Within r2SCAN + spin-orbit coupling, holes in Au1 Ba1 La1 Se1 Te2 (Cmcm, No. 63) (remark: The undoped crystal's own electrons and holes change the coefficient by 10 μV/K or more up to 10¹⁸ per cm³ at 900 K, and the second set's often at heavier doping and lower temperature too. Those values hang on the gap, and on giving electrons and holes the same relaxation time. r2SCAN usually makes a gap too narrow. HSE06 gives these bands a gap of 1.31 eV) is found to have a highest power factor over relaxation time (with a coefficient of at least 100 microvolt per K, 300 K) of 3.3 ×10¹⁰ W/(m K² s).
Within HSE06, holes in Ag1 Dy1 Te2 (P-42<sub>1</sub>m, No. 113) is found to have a highest power factor over relaxation time (300 K) of 8.2 ×10¹⁰ W/(m K² s), a highest power factor over relaxation time (600 K) of 31 ×10¹⁰ W/(m K² s) and a highest power factor over relaxation time (900 K) of 63 ×10¹⁰ W/(m K² s).